Simulation summary

## NiV2(PO4)3 [P-1]
r2SCAN+U results
gap slope with pressure: -15.8 meV/GPa
calculated gap slope with log volume: 2.36 eV
calculated least direct gap slope with log volume: 2.36 eV
log moment slope with log volume: 0.10
hydrostatic bulk modulus: 149 GPa

## TiSn2O6 [P42/mnm]
r²SCAN results
gap slope with pressure: 14.6 meV/GPa
calculated gap slope with log volume: -3.12 eV
calculated least direct gap slope with log volume: -3.12 eV
hydrostatic bulk modulus: 214 GPa

## Nb2O5 [P212121]
r²SCAN results
gap slope with pressure: 73.8 meV/GPa
calculated gap slope with log volume: -4.00 eV
calculated least direct gap slope with log volume: -4.34 eV
hydrostatic bulk modulus: 54.3 GPa

## C13H9N5O5Zn [C2/c]
r2SCAN+rVV10 results
gap slope with pressure: -78.8 meV/GPa
calculated gap slope with log volume: 1.84 eV
calculated least direct gap slope with log volume: 1.33 eV
hydrostatic bulk modulus: 23.3 GPa